Simulation summary

According to r²SCAN, InGa2Ge2 (I4/mmm) has a formation energy of 0.14 eV atom⁻¹.
According to HSE06, La on Si's site in 4H-SiC (P63mc) (site 2a at 0 0 0) has a ZPL energy for electron capture by the 0 charge state of 2.05 eV, a relaxation energy E$_{rel}$ (electron capture, initial charge 0) of 0.46 eV, a mean phonon energy ħω for electron capture at q = 0 of 69 meV, a lower limit of the Huang-Rhys parameter for electron capture at q = 0 of 6.7, a classical NMP barrier (e⁻ capture, initial charge state 0) of 1.36 eV and an emission peak energy for radiative electron capture in charge state 0 of 1.58 eV.
According to r²SCAN, YCuSe2 (Pnma) has an electron effective mass along b of 0.31 m₀, a m$_{e}$* along c of 3.6 m₀ and an electron effective mass along [100] of 3.8 m₀.
According to LDA, CrW3C2N2 (P3m1) (remark: doubtful: it includes the strain energy of another functional's geometry) has a formation energy of -0.42 eV atom⁻¹.